DFT results

compound, space group, theory, result
Au3TaTe4, P-43m, HSE06, calculated Eg (direct) 1.96 eV; calculated band-gap energy (incl. SOC) 1.65 eV; calculated Eg^dir (with SOC) 1.91 eV
monoclinic CuAl (001)/tetragonal AgGaS2 (101) stack, -, r2SCAN+rVV10, shortest interatomic distance across the interface 2.26 Å; interface dipole potential step ΔV -0.254 eV